First-principles data

| Formula | Space group | Method | Result |
|---|---|---|---|
| TiPtS<sub>4</sub> | P2/m | LDA | cell volume 105.1 Å³; number of atoms in the cell 6; volume per atom 17.51 Å³ |
| cubic perovskite LaAlO<sub>3</sub> | - | optB88-vdW | cell volume V (Z = 1) 55.73 Å³; volume per atom 11.15 Å³ |
| β-Nb<sub>2</sub>N | - | HSE06 | unit cell volume 119.1 Å³; number of atoms in the cell 9; volume per atom 13.23 Å³ |
| InGa<sub>5</sub>Te<sub>3</sub>Se<sub>3</sub> | Cm | HSE06+D3(BJ) | volume of the conventional unit cell (Z = 2) 642.4 Å³; volume per atom 26.77 Å³ |
| FeRuPt<sub>6</sub> | Pm-3m | r2SCAN | cell volume 475.2 Å³; number of atoms in the cell 32 |
| SrSnC | P4/nmm | HSE06 | unit cell volume (Z = 2) 139.5 Å³; volume per atom 23.25 Å³ |
| Ti<sub>4</sub>SnS<sub>10</sub> | C2/m | HSE06+D3 | unit cell volume 611.2 Å³; number of formula units Z 2; volume per atom 20.37 Å³ |
| RaMg<sub>2</sub>Cl<sub>6</sub> | P-31m | r2SCAN+rVV10 | cell volume (9 atoms) 250.2 Å³ |
| Hf<sub>2</sub>Ta<sub>5</sub>Co<sub>6</sub> | R-3m | r2SCAN | unit cell volume (hexagonal axes) 572.5 Å³; number of atoms in the cell 39; volume per atom 14.68 Å³ |
| CrHfWN<sub>3</sub> | P3m1 | optB88-vdW | unit-cell volume 61.31 Å³; number of atoms in the cell 6 |
| Cs6ScSb3 | P21/m | r2SCAN+rVV10 | unit cell volume 919.8 Å³; number of atoms in the cell 20; volume per atom 45.99 Å³ |
| ErS<sub>2</sub> | P4/nmm | PET-OMat-S (machine-learned potential) | unit cell volume 115.7 Å³; number of atoms in the cell 6 |
| HgSnSTe | R3m | r2SCAN | volume of the conventional unit cell (hexagonal axes) 630.8 Å³; number of atoms in the cell 24; volume per atom 26.28 Å³ |
| Li<sub>3</sub>PrBi<sub>2</sub> | P-3m1 | MACE-MPA-0 (machine-learned potential) | unit cell volume (6 atoms) 143.9 Å³ |
| CsRhPuS3 | P21/m | r2SCAN+rVV10 | cell volume 331.7 Å³; number of atoms in the cell 12; volume per atom 27.64 Å³ |
| ordered HgS<sub>0.25</sub>Te<sub>0.75</sub> | P3m1 | MS1 | cell volume (8 atoms) 260.5 Å³; volume per atom 32.57 Å³ |